Mg4Ta3NbN8 (R-3m); r2SCAN; interband ε2 (0.5 eV) 2.5; interband ε2 (0.75 eV) 0.72; interband ε2 (1 eV) 0.40; interband ε2 (1.25 eV) 0.35; interband ε2 (1.5 eV) 0.37; interband ε2 (2 eV) 0.35
MoPt2GeSi2 (Pmc2_1); r2SCAN; interband ε2 (0.5 eV) 20; interband ε2 (0.75 eV) 9.6; interband ε2 (1 eV) 8.4; interband ε2 (1.25 eV) 11; interband ε2 (1.5 eV) 16; interband ε2 (2 eV) 18
NiRuAs (F-43m); r2SCAN; interband ε2 (0.5 eV) 19; interband ε2 (0.75 eV) 26; interband ε2 (1 eV) 39; interband ε2 (1.25 eV) 27; interband ε2 (1.5 eV) 21; interband ε2 (2 eV) 16
LaNiCu11 (C2/m); r2SCAN; interband ε2 (3 eV) 13; interband ε2 (5 eV) 5.7